DFT results

1. LiOH (P4/nmm, No. 129): r2SCAN+rVV10 second-order elastic constant C11 76.7 GPa, second-order elastic constant C12 17.5 GPa, second-order elastic constant C13 12.6 GPa, second-order elastic constant C33 25.1 GPa, second-order elastic constant C44 2.9 GPa, second-order elastic constant C66 41.6 GPa
2. trirutile Bi2MgO6: r2SCAN second-order elastic constant C11 176 GPa, second-order elastic constant C12 119 GPa, second-order elastic constant C13 104 GPa, second-order elastic constant C33 298 GPa, second-order elastic constant C44 69.7 GPa, second-order elastic constant C66 154 GPa
3. PrOs2B2 (Fddd): r2SCAN second-order elastic constant C11 280 GPa, second-order elastic constant C12 154 GPa, second-order elastic constant C13 191 GPa, second-order elastic constant C22 358 GPa, second-order elastic constant C23 120 GPa, second-order elastic constant C33 272 GPa
4. Ba2Ca2BiSbO (I4mm, No. 107): r2SCAN+rVV10 and r2SCAN second-order elastic constant C11 83.9 GPa, second-order elastic constant C12 34.3 GPa, second-order elastic constant C13 20.8 GPa, second-order elastic constant C33 77.0 GPa, second-order elastic constant C44 20.6 GPa, second-order elastic constant C66 54.7 GPa
5. SrCo(PO4)2 (P-1, No. 2): r2SCAN+U second-order elastic constant C45 6.4 GPa, second-order elastic constant C46 2.1 GPa, second-order elastic constant C56 2.3 GPa
6. Eu3Ga5 (Cmcm, No. 63): r2SCAN second-order elastic constant C44 28.4 GPa, second-order elastic constant C55 51.7 GPa, second-order elastic constant C66 38.2 GPa
7. alpha-MnMoO4-type CrVO4 (C2/m, No. 12): r2SCAN+U second-order elastic constant C11 239 GPa, second-order elastic constant C12 130 GPa, second-order elastic constant C13 114 GPa, second-order elastic constant C22 237 GPa, second-order elastic constant C23 106 GPa, second-order elastic constant C33 299 GPa
8. C14 Laves phase KAu2 (P63/mmc, No. 194): r2SCAN second-order elastic constant C11 108 GPa, second-order elastic constant C12 49.2 GPa, second-order elastic constant C13 42.3 GPa, second-order elastic constant C33 84.3 GPa, second-order elastic constant C44 20.8 GPa
9. CrSeS (P-6m2, No. 187): r2SCAN+rVV10 second-order elastic constant C11 137 GPa, second-order elastic constant C12 37.3 GPa, second-order elastic constant C13 13.6 GPa, second-order elastic constant C33 36.4 GPa, second-order elastic constant C44 8.4 GPa
10. Ca3SnF2 (Cmcm, No. 63): r2SCAN second-order elastic constant C11 74.9 GPa, second-order elastic constant C12 28.5 GPa, second-order elastic constant C13 29.7 GPa, second-order elastic constant C22 64.8 GPa, second-order elastic constant C23 30.1 GPa, second-order elastic constant C33 98.0 GPa
11. Hf3In4 (P4/mbm, No. 127): r2SCAN second-order elastic constant C11 160 GPa, second-order elastic constant C12 38.5 GPa, second-order elastic constant C13 54.3 GPa, second-order elastic constant C33 171 GPa, second-order elastic constant C44 30.8 GPa, second-order elastic constant C66 37.8 GPa
12. L12 TaCo3 (Pm-3m): r2SCAN second-order elastic constant C11 295 GPa, second-order elastic constant C12 230 GPa, second-order elastic constant C44 175 GPa
13. Ga2Se2S (Cc): r2SCAN second-order elastic constant C44 25.1 GPa, second-order elastic constant C55 24.0 GPa, second-order elastic constant C66 18.4 GPa, second-order elastic constant C15 -2.1 GPa, second-order elastic constant C25 -1.0 GPa, second-order elastic constant C35 -2.3 GPa
14. SrNi2F8 (C2): r2SCAN+U second-order elastic constant C46 -7.6 GPa
15. Ni2MnSnO6 (R3, No. 146): r2SCAN+U second-order elastic constant C15 2.4 GPa
16. MnTi3(PO4)6 (R3, No. 146): r2SCAN+U second-order elastic constant C11 111 GPa, second-order elastic constant C13 34.3 GPa, second-order elastic constant C33 71.5 GPa
17. Rb2WS4 (Pnma): r2SCAN+rVV10 second-order elastic constant C11 35.9 GPa, second-order elastic constant C12 9.8 GPa, second-order elastic constant C13 11.9 GPa, second-order elastic constant C22 39.6 GPa, second-order elastic constant C23 8.5 GPa, second-order elastic constant C33 34.4 GPa
18. Li4Sr3Sb4 (Immm): r2SCAN+rVV10 second-order elastic constant C44 23.7 GPa, second-order elastic constant C55 30.3 GPa, second-order elastic constant C66 38.7 GPa
19. NaLiSe (Pnma, No. 62): r2SCAN second-order elastic constant C44 28.1 GPa, second-order elastic constant C55 23.6 GPa, second-order elastic constant C66 22.5 GPa
20. Sc3Rh7P4 (C2/m, No. 12): r2SCAN second-order elastic constant C11 314 GPa, second-order elastic constant C12 144 GPa, second-order elastic constant C13 139 GPa, second-order elastic constant C22 280 GPa, second-order elastic constant C23 151 GPa, second-order elastic constant C33 288 GPa
21. Ca2CoTiO6 (P21/c, No. 14): r2SCAN+U second-order elastic constant C46 1.7 GPa
22. Ti5Co6Ni (Immm): r2SCAN second-order elastic constant C44 103 GPa, second-order elastic constant C55 65.5 GPa, second-order elastic constant C66 101 GPa
23. AgInGa4Te8 (C2, No. 5): r2SCAN+rVV10 and r2SCAN second-order elastic constant C46 0.2 GPa
24. VW2Cr (P4/mmm, No. 123): r2SCAN second-order elastic constant C11 433 GPa, second-order elastic constant C12 240 GPa, second-order elastic constant C13 170 GPa, second-order elastic constant C33 501 GPa, second-order elastic constant C44 99.4 GPa, second-order elastic constant C66 158 GPa